DFT results

compound & space group & case & method & remark & result \\
\hline
Lu2CCl2 & R-3m & - & HSE06 & - & calculated minimum direct band gap 1.85 eV; calculated band gap including spin-orbit coupling 1.68 eV \\
cubic Be$_{15}$AlC$_{8}$ & F$\bar{4}$3m & - & r2SCAN & - & bulk modulus 201 GPa \\
orthorhombic Hf$_{2}$NbC$_{3}$ & Immm & - & r2SCAN & metallic, and in good metals electrons carry most of the heat & B/G 1.30; longitudinal speed of sound 6.99 km s⁻¹; shear-wave speed c$_{s}$ 4.31 km s⁻¹; mean sound velocity v$_{m}$ 4.75 km s⁻¹; Debye temperature (Θ$_{D}$) 618 K; minimal lattice thermal conductivity (k$_{min}$) 1.7 W m⁻¹ K⁻¹ \\
Ti$_{0.625}$V$_{0.375}$O$_{2}$ & Pmma & disordered solid solution & r2SCAN+U & The cell didn't keep the structure that is given, since the atoms of one kind of site moved 0.10 Å together, so its values are those of a distorted form & avg. interatomic distance for bonded V–O pairs 1.94 Å; avg. interatomic distance for bonded Ti–O pairs 1.96 Å \\
Ga4BSb5 & R3m & - & WC & - & average volume per atom 26.9 Å3/atom \\
Fm$\bar{3}$m NaF(100)/R$\bar{3}$m KPrO$_{2}$(10$\bar{1}$4) heterointerface & - & - & r2SCAN+rVV10 with HSE06 band edges & 4f levels left out & valence-band edge of NaF above that of KPrO$_{2}$ -3.62 eV; conduction-band edge of NaF above that of KPrO$_{2}$ 0.188 eV \\
Mg14TiZn & P-6m2 & - & r2SCAN & - & Ti 3d partial density of states at the Fermi level per eV per Ti atom 1.91; Zn 3d partial density of states at the Fermi level per eV per Zn atom 0.004 \\
orthorhombic ZrNiGe & Pnma & (001)-oriented surface, terminated by Ni over Ge & r2SCAN & - & surface energy 2.15 J/m2 \\
orthorhombic Ba$_{2}$CrF$_{6}$ & Cmce & - & r2SCAN + spin-orbit coupling & - & orbital moment of Cr for c-axis magnetisation -0.028 μ_B \\
orthorhombic Sr$_{5}$GeTe$_{3}$ & Cmcm & (130)-oriented surface & r2SCAN+rVV10 & - & surface ionization potential 2.97 eV \\
hexagonal Y$_{3}$MnGaS$_{7}$ & P6$_{3}$ & at 300 K & r2SCAN & - & 50% thermal conductivity accumulation frequency at 100 nm grain size 48 cm⁻¹; 90% thermal conductivity accumulation frequency at 100 nm grain size 132 cm⁻¹ \\
kesterite CZTSe & I$\bar{4}$ & Sn-on-Zn antisite defect (Sn$_\text{Zn}$) & r2SCAN with HSE06 band edges & further charges may be stable & no-phonon line energy for hole trapping by the defect in charge state +1 0.52 eV; lattice reorganization energy λ (h⁺ capture, initial q = +1) 0.21 eV; average phonon energy for hole capture in charge state +1 18 meV; Huang–Rhys factor (lower bound) for hole capture in the +1 charge state 11.9; classical barrier height E$_{b}$ for nonradiative h⁺ capture at q = +1 0.11 eV; luminescence peak if a centre of charge +1 captures a hole radiatively 0.31 eV \\
trigonal K$_{2}$LiCrCl$_{6}$ & P$\bar{3}$m1 & - & r2SCAN+U+rVV10 & - & m$_{e}$* 3.60 m_e \\
orthorhombic La$_{3}$Rh$_{2}$Pd$_{2}$Sn$_{4}$ & Immm & - & r2SCAN & - & Fermi-level DOS including spin-orbit effects 0.50 per eV per atom \\
monoclinic TiS$_{3}$ (titanium trisulfide) & P2$_{1}$/m & at 600 K & r2SCAN+rVV10 & - & lattice thermal conductivity (κ$_{l}$) along [100] 3.5 W m⁻¹ K⁻¹; lattice thermal conductivity along the b axis 7.3 W m⁻¹ K⁻¹; κ$_{L}$ along c 0.94 W m⁻¹ K⁻¹ \\
TiCoGe & Pnma & - & PET-OMat-S (machine-learned potential) & without LO-TO splitting & maximum zone-center phonon frequency (no LO-TO splitting) 309 cm⁻¹ \\
Al_Si at the TiSi(010)/Si(110) interface & - & 0.8×10¹⁴ per cm² & r2SCAN & the contact is strongly strained; the reference site may not be converged; an idealized interface; this method failed its lab check & segregation energy from bulk Si -1.34 eV; bulk-to-interface segregation energy ΔE$_{seg}$ (TiSi bulk reference) -1.34 eV \\
rhombohedral Ni$_{3}$MnCr$_{2}$(PO$_{4}$)$_{6}$ & R3 & - & r2SCAN+U & - & energy above the convex hull 119 meV/atom; ρ$_{calc}$ 3.65 g/cm³ \\
Fm-3m ScS(100) on Immm V3B4(001) & - & - & r2SCAN+rVV10 & - & work of separation W$_{sep}$ 2.44 J/m2; smallest cross-interface atomic separation 2.34 Å; Φ(ScS) − Φ(V$_{3}$B$_{4}$) -1.41 eV \\
Th2Re2Si2C & C2/m & - & r2SCAN + spin-orbit coupling & The undoped crystal's own electrons and holes change the coefficient by 10 μV/K or more up to 10²¹ per cm³ at 300 K, up to 10²¹ at 600 K and up to 10²¹ at 900 K, and the second set's often at heavier doping and lower temperature too. Those values, of which some even have their sign reversed, hang on the overlap, and on giving electrons and holes the same relaxation time. r2SCAN can close a real gap. HSE06 gives these bands no gap & Seebeck coefficient α without doping (third most conductive axis, T = 300 K) 18 uV/K; Seebeck coefficient α without doping (third most conductive axis, T = 600 K) 42 uV/K; Seebeck coefficient α without doping (third most conductive axis, T = 900 K) 62 uV/K \\
A15 V$_{3}$Au & - & (100)-oriented surface, terminated by a half-occupied layer of V over V$_{2}$Au & r2SCAN & - & magnetization integrated within the sphere around each topmost V atom 1.94 μ_B \\
orthorhombic CuFeSc$_{2}$O$_{6}$ & Pbam & - & r2SCAN+U & - & magnetization M 0.00 μB per atom \\
monoclinic Sr$_{2}$WAgO$_{6}$ & C2/m & - & HSE06 & doubtful: a missing or small moment may come from starting with too little spin, or none & density of states within about 0.4 eV of the Fermi energy 0.198 states/eV per atom \\
As2 Eu1 O6 & P-31m, trigonal & - & r2SCAN & - & ΔE$_{f}$ -1.90 eV atom⁻¹ \\